DFT results

Crystal	Space group	Method	Remark	Relative energy E_rel (reference: P3m1 structure) [meV/atom]
ZnHfN2	I-42d	LDA (VWN)	doubtful: it includes the strain energy of another functional's geometry	115.1